formula; symmetry; theory; result
nickel monosilicide; P6₃/mmc, #194; DFT-LDA; "cell volume V (4 atoms) 58.88 Å³; volume per atom 14.72 Å³"
Ge₂SnCl₄F₄; C2/m, #12; r2SCAN+rVV10; "cell volume (22 atoms) 452.8 Å³; volume per atom 20.58 Å³"
Sc₅AsS₄; Immm, #71; HSE06 hybrid DFT; conventional cell volume (Z = 2) 360.6 Å³
In₂Al₂PSb₂As; Cmm2, #35; HSE06 hybrid DFT; "unit cell volume 445.9 Å³; number of formula units Z 2"
Ga₂OSe₂; R3̄m, #166; rev-vdW-DF2; unit cell volume (hexagonal axes, Z = 3) 342.6 Å³
BaCdPb; P63/mmc; r2SCAN+rVV10; "volume of the unit cell 208.1 Å³; number of formula units Z 2"
MnCoRuSb; F4̄3m, #216; r2SCAN meta-GGA; unit cell volume (Z = 4) 228.5 Å³
Pb₂SrS₃; P3̄m1, #164; GGA-PBEsol; "conventional cell volume 156.9 Å³; number of formula units Z 1; volume per atom 26.15 Å³"
V₃W₃Sb₂; R32, #155; GGA-PBEsol; "unit cell volume (hexagonal axes, 24 atoms) 370.5 Å³; volume per atom 15.44 Å³"
Hf₃PtSe₆Te₂; P2/m, #10; r2SCAN+D3(BJ); "unit-cell volume 312.0 Å³; number of atoms in the cell 12"
Ba₂PtCuSb₂; P6̄m2, #187; mBEEF; conventional cell volume (6 atoms) 176.6 Å³
HfSeH2; R-3m; vdW-DF3-opt1; unit cell volume (hexagonal axes, 24 atoms) 302.2 Å³
ordered AgI₀.₇₅Br₀.₂₅; I4̄2m, #121; GFN1-xTB (tight binding); unit cell volume (16 atoms) 558.5 Å³
stibivanite-2M (VSb₂O₅); -; r2SCAN+U+rVV10; "unit cell volume 460.2 Å³; number of atoms in the cell 32; volume per atom 14.38 Å³"
calcium pyrovanadate; C2/m, #12; r2SCAN+U; cell volume V (Z = 2) 323.6 Å³
V₃W₃N₄; P4mm, #99; PET-MAD-S 1.6 (machine-learned potential); "volume of the unit cell 104.3 Å³; number of formula units Z 1"
Mn₁₅GeO₄F₂₄; Cm, #8; r2SCAN+U; "conventional cell volume 1072 Å³; number of formula units Z 2"
V₅GeSi₂; I4/mcm, #140; r2SCAN meta-GGA; "unit-cell volume 424.0 Å³; number of atoms in the cell 32"
Hf₂GaB; R3m, #160; GGA-PBEsol; "cell volume (hexagonal axes) 205.1 Å³; number of atoms in the cell 12"
Y6GeAs5; C2/m; r2SCAN meta-GGA; "unit cell volume 595.0 Å³; number of formula units Z 2"
Cr₃Ga; Fm3̄m, #225; GGA-PBEsol; "cell volume 197.0 Å³; number of atoms in the cell 16; volume per atom 12.31 Å³"
Cu₂GaAlS₄; I4̄, #82; r2SCAN meta-GGA; "unit cell volume 295.5 Å³; number of formula units Z 2"
BaPt; Cmcm, #63; r2SCAN meta-GGA; conventional cell volume (8 atoms) 236.7 Å³
ordered In₀.₅Ga₀.₅S₀.₁₂₅Se₀.₈₇₅; P3m1, #156; r2SCAN+D3(BJ); "unit cell volume 425.4 Å³; number of atoms in the cell 16"
HfTiNb₂Ge₈; C222, #21; WC; "unit cell volume 389.0 Å³; number of formula units Z 2; volume per atom 16.21 Å³"
AuAg4Sn; C2/m; AM05; "unit cell volume 214.5 Å³; number of atoms in the cell 12; volume per atom 17.88 Å³"
Cu₆SbSn; P4/mmm, #123; GGA-PBE; volume of the conventional unit cell (8 atoms) 118.7 Å³
Ruddlesden-Popper barium orthoplumbate; I4/mmm, #139; GGA-PBE; volume of the unit cell (Z = 2) 255.9 Å³
HfTiN₂Br₂; Pmm2, #25; r2SCAN+rVV10; "unit cell volume 117.8 Å³; number of formula units Z 1"
ordered Ba₀.₅Sr₀.₅TiO₃; P4/mmm, #123; GGA-PBEsol; "unit cell volume (10 atoms) 121.8 Å³; volume per atom 12.18 Å³"
ordered Hg₀.₅Zn₀.₅S₀.₅Se₀.₅; P6₃mc, #186; r2SCAN meta-GGA; volume of the unit cell (8 atoms) 194.3 Å³
Ga₁₆PN₁₅; P3m1, #156; r2SCANh; "unit cell volume (Z = 1) 376.3 Å³; volume per atom 11.76 Å³"